First-principles data

PBE0 gives TlLu(CO3)2 in P21/m a magnetic moment per atom of 0.0 μ_B/atom.

PBE+U predicts that Ca2FeNbO6 in R3 has a magnetic moment per atom of 0.0 μ_B/atom.

r²SCAN+rVV10 gives GaSn2I5 (gallium tin iodide) in I4/mcm, tetragonal a magnetic moment per atom of 0.0 μ_B/atom.

r²SCAN+rVV10 gives Li2GeSiO5 in Cm, monoclinic a magnetic moment per atom of 0.0 μ_B/atom.

r²SCAN+rVV10 gives ZnSc2S4 in Fd-3m a magnetic moment per atom of 0.0 μ_B/atom.

r²SCAN+rVV10 predicts that Rb2Hg3Se4 (rubidium mercury selenide) in P-1, triclinic has a magnetic moment per atom of 0.0 μ_B/atom.

r2SCAN predicts that Bi2Po in P-3m1, trigonal has a magnetic moment per atom of 0.0 μ_B/atom.

PBE gives NiBeB2 (nickel beryllium boride) in Amm2, orthorhombic a magnetic moment per atom of 0.0 μ_B/atom.

r²SCAN+rVV10 predicts that NaLiBe2As2 in P4/nmm has a magnetic moment per atom of 0.0 μ_B/atom.

r2SCAN gives olivine-type magnesium thioaluminate a magnetic moment per atom of 0.0 μ_B/atom.

LDA predicts that PdTe3Se2 in P-3m1, trigonal has a magnetic moment per atom of 0.0 μ_B/atom.

r2SCAN predicts that LiCu3Ru2O6 (lithium copper ruthenium oxide) in C2/m, monoclinic has a magnetic moment per atom of 0.0 μ_B/atom.

r2SCAN gives intermetallic Sc3Zr2In3 in P6_3/mcm, hexagonal a magnetic moment per atom of 0.0 μ_B/atom.

r2SCAN gives BiCuMnO6 (bismuth copper manganese oxide) in P312, trigonal a magnetic moment per atom of 0.1 μ_B/atom.

r²SCAN+rVV10 predicts that Fr2Ba2AsP in P4mm has a magnetic moment per atom of 0.0 μ_B/atom.

r2SCAN gives CoBeSi (cobalt beryllium silicide) in Cmcm, orthorhombic a magnetic moment per atom of 0.1 μ_B/atom.

r2SCAN predicts that potassium cyanide (KCN) in P4mm, tetragonal has a magnetic moment per atom of 0.0 μ_B/atom.

HSE06+D3 gives Ga(NH3)H3 in Cmc21 a magnetic moment per atom of 0.0 μ_B/atom.

r²SCAN+U predicts that Ba3Mn2O5 (barium manganese oxide) in I2_13, cubic has a magnetic moment per atom of 0.0 μ_B/atom.

HSE06 gives BaBeO2 (barium beryllium oxide) in I-42d, tetragonal a magnetic moment per atom of 0.0 μ_B/atom.

HSEsol predicts that Rb2LiAgCl6 (rubidium lithium silver chloride) in I4/mmm, tetragonal has a magnetic moment per atom of 0.0 μ_B/atom.

PBEsol predicts that VFe3N (vanadium iron nitride) in P4/mmm, tetragonal (remark: doubtful) has a magnetic moment per atom of 0.8 μ_B/atom.

r²SCAN+rVV10 predicts that bromine nitrate (NO3Br) in Pnma, orthorhombic has a magnetic moment per atom of 0.0 μ_B/atom.

PBE predicts that TiTa2O6 (titanium tantalum oxide) in P4_2/mnm, tetragonal has a magnetic moment per atom of 0.0 μ_B/atom.